HgCr2N (#59), constrained to the Cr2AuN lattice by PBEsol+DMFT -> electronic specific-heat coefficient γ 11.244 mJ/(mol K²)